Calculated properties

- Nb3SeCl7 (P3m1): r²SCAN+rVV10 Nb-site Vzz -8.94 ×10²¹ V/m², EFG asymmetry (Nb) 0.08, absolute value of eQV_zz/h at the niobium nucleus 69.2 MHz, maximum niobium nuclear quadrupole resonance (NQR) frequency 11.5 MHz, Se-site Vzz -1.50 ×10²¹ V/m², EFG asymmetry (Se) 0.00
- FeCo6 (R-3): r²SCAN Fe-site Vzz -1.21 ×10²¹ V/m², EFG asymmetry (Fe) 0.00, Co-site Vzz -0.73 ×10²¹ V/m², EFG asymmetry (Co) 0.19, absolute value of eQV_zz/h at the cobalt nucleus 7.45 MHz, maximum cobalt nuclear quadrupole resonance (NQR) frequency 1.59 MHz
- Mo3Rh3Pd2 (Immm): r²SCAN Pd-site Vzz -1.80 ×10²¹ V/m², EFG asymmetry (Pd) 0.96, absolute value of eQV_zz/h at the palladium nucleus 28.8 MHz, maximum palladium nuclear quadrupole resonance (NQR) frequency 7.65 MHz
- Cu2HgSnSe4 (Pmn21): r²SCAN+rVV10 Cu-site Vzz -0.99 ×10²¹ V/m², EFG asymmetry (Cu) 0.86, absolute value of eQV_zz/h at the copper nucleus 5.24 MHz, maximum copper nuclear quadrupole resonance (NQR) frequency 2.93 MHz, Sn-site Vzz 1.22 ×10²¹ V/m², EFG asymmetry (Sn) 0.65
- BaAuSeF (Cmme): r²SCAN F-site Vzz -0.191 ×10²¹ V/m², EFG asymmetry (F) 0.41
- Na2AgAsO4 (Pmn21): r²SCAN Na-site Vzz 0.40 ×10²¹ V/m², EFG asymmetry (Na) 0.96, absolute value of eQV_zz/h at the sodium nucleus 0.997 MHz, maximum sodium nuclear quadrupole resonance (NQR) frequency 0.570 MHz, Ag-site Vzz -4.82 ×10²¹ V/m², EFG asymmetry (Ag) 0.99
- Sr4SnRuO8 (P4/mmm): r²SCAN Sn-site Vzz -0.01 ×10²¹ V/m², Ru-site Vzz -6.48 ×10²¹ V/m², EFG asymmetry (Ru) 0.00, absolute value of eQV_zz/h at the ruthenium nucleus 72.1 MHz, maximum ruthenium nuclear quadrupole resonance (NQR) frequency 21.6 MHz
- Ta2PdSe2S4 (C2/m): r²SCAN+rVV10 Ta-site Vzz -14.9 ×10²¹ V/m², EFG asymmetry (Ta) 0.50, absolute value of eQV_zz/h at the tantalum nucleus 1139 MHz, maximum tantalum nuclear quadrupole resonance (NQR) frequency 238 MHz, Se-site Vzz 12.4 ×10²¹ V/m², EFG asymmetry (Se) 0.08
- LaPd2ZnAl (I-4m2): r²SCAN La-site Vzz 6.99 ×10²¹ V/m², EFG asymmetry (La) 0.00, absolute value of eQV_zz/h at the lanthanum nucleus 34.8 MHz, maximum lanthanum nuclear quadrupole resonance (NQR) frequency 7.46 MHz, Pd-site Vzz -5.37 ×10²¹ V/m², EFG asymmetry (Pd) 0.46
- BaPaTaS6 (P-31c): r²SCAN+rVV10 Ta-site Vzz -11.2 ×10²¹ V/m², EFG asymmetry (Ta) 0.00, absolute value of eQV_zz/h at the tantalum nucleus 862 MHz, maximum tantalum nuclear quadrupole resonance (NQR) frequency 185 MHz, S-site Vzz 2.84 ×10²¹ V/m², EFG asymmetry (S) 0.89
- Ba3Sn2 (P43212): r²SCAN Sn-site Vzz 15.2 ×10²¹ V/m², EFG asymmetry (Sn) 0.24
- C12H16BrNO3 (P-1): r²SCAN+rVV10 N-site Vzz -8.00 ×10²¹ V/m², EFG asymmetry (N) 0.13, absolute value of eQV_zz/h at the nitrogen nucleus 3.95 MHz, maximum nitrogen nuclear quadrupole resonance (NQR) frequency 3.10 MHz, Br-site Vzz 71.5 ×10²¹ V/m², EFG asymmetry (Br) 0.02